DFT results

DD-RSH-CAM gives Nb on Mo's site in Lu2Mo3O12 [Pbcn] (site 8d at 0.14 0.39 0.38) a charge-state transition level (2+/1+) referenced to the VBM of 2.87 eV, a charge-state transition level (2+/1+) under the CBM of 5.07 eV, a charge-state transition level (1+/0) referenced to the VBM of 3.24 eV, a charge-state transition level (1+/0) under the CBM of 4.69 eV, a charge-state transition level (0/1-) referenced to the VBM of 3.44 eV and a charge-state transition level (0/1-) under the CBM of 4.49 eV. r2SCAN gives TaNbCo2Si2 [P-4m2] (biaxially strained by +1.5% in the (001) plane) an ε(0) of 30.3.